When Pt5GaSi (No. 123) is calculated with DFT-r2SCAN, the N(E_F) is 0.45 per eV per atom.

When ScIn3 (I4/mmm) is calculated with DFT-r2SCAN, the phonon-limited in-plane resistivity ρ_ab at 300 K is 15.93 micro-ohm cm, the phonon contribution to the c-axis resistivity at 300 K is 13.74 micro-ohm cm, the e-ph coupling constant is 0.429 and the mean free path of electrons at 300 K is 7.675 nm.

When SmHS (No. 194) is calculated with r2SCANh (remark: 4f moments left out), the net magnetic moment μ is 0.0 μB per atom.

When a vacant O site (Va(O)) in LaV3O9 (No. 11) (site 2e at 0.07 0.25 0.35) is calculated with DD-RSH-CAM (remark: further charges may be stable), the (2+/+) CTL above the VBM is 2.13 eV, the (2+/+) CTL below the CBM is 3.54 eV, the (+/0) CTL above the VBM is 4.02 eV and the (+/0) CTL below the CBM is 1.65 eV.

We ran DFT-r2SCAN on MgRhPdSb (No. 216) and found that its bulk modulus is 133 GPa.

When ordered Sn0.5Ge0.5O2 (No. 65) (at 600 K) is calculated with DFT-r2SCAN, the frequency ω at which the normalized cumulative κ_L reaches 50% is 112 cm⁻¹ and the frequency ω at which the normalized cumulative κ_L reaches 90% is 278 cm⁻¹.

We ran DFT-r2SCAN on tin-119 Mössbauer spectra of LaMgCuSn2 (No. 119) and found that its δ_IS (Sn, rel. to CaSnO3 or SnO2) is 1.82 mm/s, its Sn quadrupole splitting is -1.32 mm/s, its Sn-site V_zz is 15.1 ×10²¹ V/m² and its Sn-site field-gradient asymmetry parameter is 0.59.

We ran r2SCAN+U on the (100) surface of CuNiO2 (No. 12) (O termination above CuNi) and found that its surface formation energy is 0.8 J/m2.

We ran DFT-r2SCAN on Ba2PdAu (No. 11) and found that its atomic volume is 32 A^3/atom.

When a vacant Bi site (VBi) in HoPdBi (No. 216) (in the growth that favours it most) is calculated with r2SCAN with HSE06 band edges, the formation energy at the VBM for charge state +2 is 3.77 eV, the formation energy at the VBM for charge state +1 is 3.07 eV and the formation energy at the VBM for charge state 0 is 3.14 eV.

We ran r2SCAN with HSE06 band edges on Mg incorporated on the Y sublattice (MgY) in YAlTeO6 (No. 163) (in the growth that favours it most) (remark: further charges may be stable) and found that its defect formation energy at mid-gap is 1.02 eV.

When La2PtIn3 (No. 194) is calculated with DFT-r2SCAN, the ρλ product along the least favorable axis is 31.2 ×10⁻¹⁶ Ω m².